compound	symmetry	functional	E_above_hull [meV per atom]	cohesion energy [eV per atom]	total DOS at the Fermi energy [per eV per atom]	γ_band [mJ/(mol K²)]	mass per unit volume [g/cm^3]
Y2MnFe2	Pmmn	r2SCAN	126	4.07	0.71	8.40	5.76